Simulation summary

monoclinic La6AsTe5 in C2/m / r2SCAN+rVV10 / DOS(EF) (with SOC): 0.55 per eV per atom
monoclinic Bi2Ga2In3 in C2/m / r2SCAN+rVV10 / DOS(EF) (with SOC): 0.44 per eV per atom
monoclinic ScLa2Sb3 in C2/m / r2SCAN+rVV10 / DOS(EF) (with SOC): 0.13 per eV per atom
tetragonal PuCeAs2 in P4/mmm / r2SCAN+rVV10 / DOS(EF) (with SOC): 0.61 per eV per atom
Li3Pa2US6 in C2/m / r2SCAN meta-GGA / DOS(EF) (with SOC): 0.56 per eV per atom
orthorhombic Sn2CuBaSe4 in Cmcm / r2SCAN+rVV10 / DOS(EF) (with SOC): 0.30 per eV per atom
monoclinic Sn2IrSr2 in C2/m / r2SCAN meta-GGA / DOS(EF) (with SOC): 0.55 per eV per atom
rhombohedral SnBiCa2O6 in R3 / r2SCAN meta-GGA / DOS(EF) (with SOC): 0.25 per eV per atom
trigonal AlMn8W3 in P3m1 / r2SCAN meta-GGA / DOS(EF) (with SOC): 0.76 per eV per atom / SOC-corrected cohesive energy: 4.28 eV per atom
monoclinic Mn8Hf3Sc in Cm / r2SCAN meta-GGA / DOS(EF) (with SOC): 0.66 per eV per atom / SOC-corrected cohesive energy: 4.14 eV per atom
Ru3Rh3Pt in P63/m / r2SCAN meta-GGA / DOS(EF) (with SOC): 1.19 per eV per atom / SOC-corrected cohesive energy: 5.58 eV per atom
rhombohedral Ga4Au2PdCa in R-3m / r2SCAN meta-GGA / DOS(EF) (with SOC): 0.38 per eV per atom
tetragonal PaTh3Se4 in I4/mmm / r2SCAN+rVV10 / DOS(EF) (with SOC): 0.85 per eV per atom
MnSc3Hf3N8 in R-3m / r2SCAN meta-GGA / DOS(EF) (with SOC): 0.11 per eV per atom / SOC-corrected cohesive energy: 6.56 eV per atom
orthorhombic Np2NiCsS4 in Cmcm / r2SCAN meta-GGA / DOS(EF) (with SOC): 0.36 per eV per atom
orthorhombic Pt2Y7S2 in Imm2 / r2SCAN meta-GGA / DOS(EF) (with SOC): 0.69 per eV per atom / SOC-corrected cohesive energy: 5.37 eV per atom
CaBi2F11 in Ibam / r2SCAN meta-GGA / DOS(EF) (with SOC): 0.22 per eV per atom
tetragonal IrRhNi in I4mm / r2SCAN meta-GGA / DOS(EF) (with SOC): 1.19 per eV per atom / SOC-corrected cohesive energy: 5.37 eV per atom
hexagonal ZrTe2 in P63mc / r2SCAN+rVV10 / DOS(EF) (with SOC): 0.29 per eV per atom
monoclinic Au2PtPd2Mn2 in C2/m / r2SCAN meta-GGA / DOS(EF) (with SOC): 0.36 per eV per atom
orthorhombic Pa2H2Te3 in Immm / r2SCAN meta-GGA / DOS(EF) (with SOC): 0.24 per eV per atom
hexagonal HfCl3 in P63/mcm / r2SCAN+rVV10 / DOS(EF) (with SOC): 0.16 per eV per atom / SOC-corrected cohesive energy: 4.57 eV per atom
Y8CP3Te4 in R-3m / r2SCAN+rVV10 / DOS(EF) (with SOC): 0.35 per eV per atom
Pd6Ag5Sn in P2/m / r2SCAN meta-GGA / DOS(EF) (with SOC): 0.22 per eV per atom